With GGA-PBEsol, we obtain for MgCdHgTe₃ (space group No. 156) a lowest optical phonon at the zone centre (negative if imaginary) of 20.95 cm⁻¹, a mean lattice thermal conductivity at 300 K of 1.940 W/(m K), a lattice thermal conductivity across the c axis at 300 K of 2.186 W/(m K), a lattice thermal conductivity along the c axis at 300 K of 1.446 W/(m K) and a mean lattice thermal conductivity at 300 K with a single isotope of each element of 1.958 W/(m K).

With PET-OMat-S (machine-learned potential), we obtain for HfAg₃S₄ (space group No. 215) a lowest optical phonon at the zone centre (negative if imaginary) of 42.88 cm⁻¹.

Calculations on LaNiAl₃ (space group No. 119) with HSE yield a lowest optical phonon at the zone centre (negative if imaginary) of 47.11 cm⁻¹.

Calculations on CaPtF (space group R-3m) with GGA-PBEsol yield a lowest optical phonon at the zone centre (negative if imaginary) of 59.18 cm⁻¹.

Calculations on Fe3PtN (space group Pm-3m) with MACE-MPA-0 (machine-learned potential) yield a lowest optical phonon at the zone centre (negative if imaginary) of 105.9 cm⁻¹.

Calculations on In₅NP₂As₂ (space group No. 160) (-2.4% biaxial strain in the (0001) plane, other dimensions held) with MACE-MPA-0 (machine-learned potential) yield a lowest optical phonon at the zone centre (negative if imaginary) of 31.05 cm⁻¹.

Calculations on BSeCl (space group No. 38) (+1% uniaxial strain along [010]) with HSE06+D3 yield a lowest optical phonon at the zone centre (negative if imaginary) of 55.10 cm⁻¹.

Calculations on ZrCu₆Al (space group No. 123) with MACE-MPA-0 (machine-learned potential) yield a lowest optical phonon at the zone centre (negative if imaginary) of 67.68 cm⁻¹.

Calculations on Mn₃AsTe₄ (space group No. 121) with PET-OMat-S (machine-learned potential) (remark: not the ground state) yield a lowest optical phonon at the zone centre (negative if imaginary) of 51.99 cm⁻¹.

Calculations on beta-Ga₂O₃ (-2% uniaxial strain along [010]) with GGA-PBEsol yield a lowest optical phonon at the zone centre (negative if imaginary) of 104.8 cm⁻¹, a mean lattice thermal conductivity at 300 K of 18.89 W/(m K) and a mean lattice thermal conductivity at 300 K with a single isotope of each element of 19.09 W/(m K). When unstrained Ga2O3 (β, C2/m) is measured, the thermal conductivity is 21 W/(m K).

With GGA-PBEsol, we obtain for InGa₃P₃As (space group No. 38) a lowest optical phonon at the zone centre (negative if imaginary) of 56.68 cm⁻¹.

Calculations on In2As (space group P63/mmc) with HSE yield a lowest optical phonon at the zone centre (negative if imaginary) of -59.55 cm⁻¹.